Computed values

HgMg4Se2Te3 (R3m, #160)
functional: MACE-MPA-0+D3(BJ) (machine-learned potential)
unit cell volume (hexagonal axes): 921.1 Å³
number of formula units Z: 3
volume per atom: 30.70 Å³

Sc4Li3Zn (P4/mmm, #123)
functional: r2SCAN
volume of the conventional unit cell (Z = 1): 164.7 Å³
volume per atom: 20.58 Å³

ordered Sc0.5Al0.25In0.25N (Pmm2, #25)
functional: PET-OMat-S+D3(BJ) (machine-learned potential)
unit cell volume (8 atoms): 87.42 Å³

LaYSc8Ni10 (I4/mmm, #139)
functional: MACE-MPA-0 (machine-learned potential)
volume of the conventional unit cell (40 atoms): 675.8 Å³

BaLa2O4 (Fd-3m)
functional: HSE06
cell volume V: 1146 Å³
number of atoms in the cell: 56
volume per atom: 20.46 Å³

Ag3PSe4 (P-43m)
functional: N12
volume of the unit cell: 199.3 Å³
number of atoms in the cell: 8

rock salt holmium(III) nitride
functional: OFR2
cell volume (8 atoms): 112.8 Å³

Hf3Ru2Ni (P4/mmm, #123)
functional: PBEsol
conventional cell volume: 97.20 Å³
number of formula units Z: 1

ZnGe2SiO5 (P3m1)
functional: rVV10
unit-cell volume (Z = 1): 119.9 Å³

Tm2CdS4 thiospinel
functional: RPBE
unit cell volume: 1445 Å³
number of atoms in the cell: 56

paraelectric hexagonal YGaO3
functional: rSCAN
cell volume: 124.0 Å³
number of formula units Z: 2
volume per atom: 12.40 Å³

Ag2HgSe2 (P21/c, #14)
functional: r2SCAN+rVV10
unit cell volume: 224.7 Å³
number of atoms in the cell: 10
volume per atom: 22.47 Å³

ordered In1.5Al0.5BN3 (Cm, #8)
functional: rev-vdW-DF2
cell volume V (24 atoms): 291.4 Å³

YPdGa6 (P4/mmm, #123)
functional: optPBE-vdW
unit-cell volume (8 atoms): 153.4 Å³

As4N6O (Pnnm, #58)
functional: r2SCAN
unit cell volume (Z = 2): 350.9 Å³

B2 PdAl
functional: r2SCAN+rVV10
unit cell volume: 28.18 Å³
number of atoms in the cell: 2